Computed values

Ni8FeS8 (Fm-3m) was studied in DFT (r2SCAN), where its E_hull equals 20 meV atom⁻¹, its atomisation energy per atom equals 4.31 eV atom⁻¹, its total density of states (TDOS) at E_F equals 0.67 per eV per atom, its γ_bare equals 26.9 mJ/(mol K²) and its ρ equals 5.20 g/cm3.
La3Ir8In (R3m) was studied in DFT (r2SCAN), where its E_hull equals 53 meV atom⁻¹, its atomisation energy per atom equals 6.50 eV atom⁻¹, its total density of states (TDOS) at E_F equals 1.17 per eV per atom, its γ_bare equals 33.0 mJ/(mol K²), its ρ equals 15.36 g/cm3 and its DFT+SOC formation energy equals -0.576 eV atom⁻¹.
MoMn2PtN (P4/mmm) was studied in DFT (r2SCAN), where its E_hull equals 139 meV atom⁻¹, its atomisation energy per atom equals 4.97 eV atom⁻¹, its total density of states (TDOS) at E_F equals 0.71 per eV per atom, its γ_bare equals 8.35 mJ/(mol K²), its ρ equals 10.67 g/cm3 and its DFT+SOC formation energy equals -0.451 eV atom⁻¹.
Y2IrZnC (P4/mmm) was studied in DFT (r2SCAN), where its E_hull equals 63 meV atom⁻¹, its atomisation energy per atom equals 5.48 eV atom⁻¹, its total density of states (TDOS) at E_F equals 0.55 per eV per atom, its γ_bare equals 6.45 mJ/(mol K²), its ρ equals 7.77 g/cm3 and its DFT+SOC formation energy equals -0.592 eV atom⁻¹.
Within DFT (r2SCAN), Ti4FeSb2 (I4/mcm) is found to have an E_hull of 33 meV atom⁻¹, an atomisation energy per atom of 4.53 eV atom⁻¹, a total density of states (TDOS) at E_F of 0.56 per eV per atom, a γ_bare of 9.24 mJ/(mol K²), a ρ of 6.26 g/cm3 and a DFT+SOC formation energy of -0.455 eV atom⁻¹.
Within DFT (r2SCAN), Zr3Ni5 (Cmcm) is found to have an E_hull of 33 meV atom⁻¹, an atomisation energy per atom of 5.46 eV atom⁻¹, a total density of states (TDOS) at E_F of 0.68 per eV per atom, a γ_bare of 12.80 mJ/(mol K²) and a ρ of 7.98 g/cm3.
Within DFT (r2SCAN), Ni5GaAs (P4/mmm) is found to have an E_hull of 0.0 meV atom⁻¹, an atomisation energy per atom of 4.42 eV atom⁻¹, a total density of states (TDOS) at E_F of 0.15 per eV per atom, a γ_bare of 2.45 mJ/(mol K²) and a ρ of 8.73 g/cm3.
Zn3Al5 (P4/mmm) was studied in DFT (r2SCAN), where its E_hull equals 17 meV atom⁻¹, its atomisation energy per atom equals 2.78 eV atom⁻¹, its total density of states (TDOS) at E_F equals 0.33 per eV per atom, its γ_bare equals 6.32 mJ/(mol K²) and its ρ equals 4.47 g/cm3.